| compound | space group | case | method | result | experiment |
|---|---|---|---|---|---|
| B1 indium phosphide | - | (001) in-plane biaxial strain of -1% | r2SCAN | ρ 5.916 g/cm^3; mean nearest-neighbor separation 2.721 angstrom; minimum first-shell coordination distance d_min of P 2.721 angstrom; maximum distance from P to its first-shell neighbors 2.764 angstrom; strain perpendicular to the (001) plane 0.589 % | unstrained InP (F-43m): density = 4.8 g/cm³ (given as specific gravity) |
| (C₄H₃O₂N₂F)(C₂H₃OF₃) | P2₁, No. 4 | - | r2SCAN+rVV10 | ρ 1.90 g/cm^3; signed distance to the hull of all other phases (positive above) 202 meV/atom; E_coh 4.74 eV/atom | - |
| InTa₂Se₄ | Pmm2, No. 25 | - | r2SCAN+rVV10 | ρ 7.72 g/cm^3; signed distance to the hull of all other phases (positive above) 1 meV/atom; E_coh 5.09 eV/atom; density of states at the Fermi energy 0.30 per eV per atom | - |
| ZrSiC2 | P-4m2 | - | r2SCAN | ρ 4.478 g/cm^3; mean nearest-neighbor separation 2.003 angstrom; lattice constant a 3.312 angstrom; lattice parameter c 4.845 angstrom; mean bond length between the Zr site and its 4 nearest neighbours 2.165 angstrom | - |